| Compound | Space group | System | Functional | Remark | Result |
|---|---|---|---|---|---|
| Ba5 Mg30 P7 | P4/mmm | - | DFT-r2SCAN | - | flat-surface solar absorptance 25 %; localized surface plasmon resonance quality factor −ε1/ε2 at 532 nm 1.49; optical reflectivity at a wavelength of 532 nm 70 %; visible light transmittance of a film 10 nm thick 46 %; polarised reflectance contrast ΔR at 532 nm 8 points; second-largest principal plasma energy ħω_p as a fraction of the largest 1 |
| NbWTe4 | P-6m2 | neutral Li interstitial, 24-atom cell | DFT-PBEsol | doubtful | density of states within about 0.4 eV of the Fermi energy 0.340 states/eV per atom |